{"formula": "Cs5Cu4O9", "sg": "Imm2, no. 44", "xc": "r2SCAN", "volume of the unit cell [Å³]": 860.8, "number of atoms in the cell": 36}
{"formula": "chromium(III) oxide", "sg": "R-3c, no. 167", "xc": "PET-OMat-S (machine-learned potential)", "volume of the unit cell (hexagonal axes) [Å³]": 309.0, "number of formula units Z": 6, "volume per atom [Å³]": 10.30}
{"formula": "lead hafnate", "sg": "R3c, no. 161", "xc": "PBEsol", "volume of the unit cell (hexagonal axes) [Å³]": 419.5, "number of formula units Z": 6, "volume per atom [Å³]": 13.98}
{"formula": "Cs2PtAs2", "sg": "Cmcm", "xc": "r2SCAN", "volume of the unit cell [Å³]": 690.8, "number of atoms in the cell": 20, "volume per atom [Å³]": 34.54}